Computed values

Li9Rh4Cd2In5 in R3m / r²SCAN+rVV10 / unit-cell volume (hexagonal axes, 60 atoms): 979.8 Å³
GeSi2C2Sn in Imm2, No. 44 / PBE / unit-cell volume: 185.0 Å³ / number of formula units Z: 2
C15H16O4 in P21 / r²SCAN+rVV10 / unit-cell volume (Z = 2): 630.7 Å³
Ga2SnO4 in Ama2, No. 40 / r2SCAN / unit-cell volume (28 atoms): 417.5 Å³ / volume per atom: 14.91 Å³
Rb2Ba3Cu2Sb2S10 in C2/m, No. 12 / r²SCAN+rVV10 / unit-cell volume: 970.1 Å³ / number of formula units Z: 2 / volume per atom: 25.53 Å³
Pd2CuAg in P4/mmm, No. 123 / r2SCAN / unit-cell volume (4 atoms): 58.76 Å³
potassium triborate in P21/c, No. 14 / HSE06 / unit-cell volume: 1327 Å³ / number of formula units Z: 12
Na2AgNpO6 in C2/m, No. 12 / r2SCAN / unit-cell volume (20 atoms): 278.6 Å³
palladium monotelluride in Cmcm, No. 63 / r²SCAN+SOC / unit-cell volume (Z = 4): 185.9 Å³ / volume per atom: 23.23 Å³
CoAg in P3m1, No. 156 / EAM (force field) / unit-cell volume (4 atoms): 57.07 Å³
Ba3MgAg2 in P4/mmm, No. 123 / SevenNet-l3i5 (machine-learned potential) / unit-cell volume (Z = 1): 230.3 Å³ / volume per atom: 38.38 Å³
HgMn3S2Te2 in R3m, No. 160 / PBEsol / unit-cell volume (hexagonal axes): 625.0 Å³ / number of formula units Z: 3 / volume per atom: 26.04 Å³
NaIr2Si2 in P4/mbm, No. 127 / r2SCAN / unit-cell volume: 143.3 Å³ / number of atoms in the cell: 10
SrLaZn2Si2 in P-3m1, No. 164 / r2SCAN / unit-cell volume: 139.1 Å³ / number of atoms in the cell: 6
CaMg in Pm-3m, No. 221 / PBEsol / unit-cell volume: 60.53 Å³ / number of atoms in the cell: 2 / volume per atom: 30.26 Å³
zinc-blende barium sulfide / PBEsol / unit-cell volume: 335.9 Å³ / number of atoms in the cell: 8 / volume per atom: 41.99 Å³
Cr3FeCo4 in Pmm2, No. 25 / r2SCAN / unit-cell volume (Z = 1): 82.58 Å³ / volume per atom: 10.32 Å³
TlMgHgNbO6 in R3 / r2SCAN / unit-cell volume (hexagonal axes): 367.5 Å³ / number of atoms in the cell: 30 / volume per atom: 12.25 Å³
YRuSi in P4/nmm, No. 129 / PBEsol / unit-cell volume (6 atoms): 112.4 Å³ / volume per atom: 18.73 Å³
B20 cobalt monogermanide / SevenNet-0 (machine-learned potential) / unit-cell volume: 100.6 Å³ / number of formula units Z: 4 / volume per atom: 12.58 Å³
platinum in Fm-3m, No. 225 / EAM (force field) / unit-cell volume (4 atoms): 60.24 Å³
Ba2NiSi3 in P-62m, No. 189 / PBEsol / unit-cell volume: 420.6 Å³ / number of formula units Z: 3 / volume per atom: 23.37 Å³
AgCuPdSn in Pmmm, No. 47 / rVV10 / unit-cell volume (4 atoms): 68.51 Å³
BaAuZnGa2 in I-4m2, No. 119 / LDA / unit-cell volume: 212.1 Å³ / number of formula units Z: 2
In2GaAlSb4 in Cm, No. 8 / PBEsol / unit-cell volume: 1011 Å³ / number of formula units Z: 4 / volume per atom: 31.59 Å³
V4AgGaC2 in P-6m2 / r2SCAN / unit-cell volume: 97.06 Å³ / number of atoms in the cell: 8
ZrSnS4 in Pmc21, No. 26 / rVV10 / unit-cell volume (12 atoms): 284.6 Å³
fluorite titanium dioxide in Fm-3m, No. 225 / PBEsol / unit-cell volume: 109.0 Å³ / number of atoms in the cell: 12 / volume per atom: 9.086 Å³
Cs8K2Cu2O4TeS in I4/mmm, No. 139 / PBEsol / unit-cell volume (Z = 2): 1213 Å³
LiAlB4 in Immm, No. 71 / PBE / unit-cell volume (12 atoms): 100.6 Å³
PdPtBr6 in R-3, No. 148 / r²SCAN+rVV10+SOC / unit-cell volume (hexagonal axes, Z = 3): 596.8 Å³ / volume per atom: 24.87 Å³
MgCuO2 in P4/mmm, No. 123 / MACE-MPA-0 (machine-learned potential) / unit-cell volume: 38.28 Å³ / number of formula units Z: 1